DFT results

Calculations on amorphous Si72Ca17Mg11 oxynitride with 59% N with r2SCAN+rVV10 (remark: a learned potential made the glass) yield a harmonic heat capacity (100 K) of 0.227 J/(g K), a harmonic heat capacity (150 K) of 0.382 J/(g K), a harmonic heat capacity (200 K) of 0.515 J/(g K), a harmonic heat capacity (250 K) of 0.627 J/(g K), a harmonic heat capacity (300 K) of 0.719 J/(g K) and a harmonic heat capacity (400 K) of 0.855 J/(g K). With r2SCAN with HSE06 band edges, we obtain for a F_O center in rock-salt SrO in Fm-3m, cubic (in the growth that favours it most) (remark: further charges may be stable) a formation energy with Fermi level in mid gap of -1.17 eV.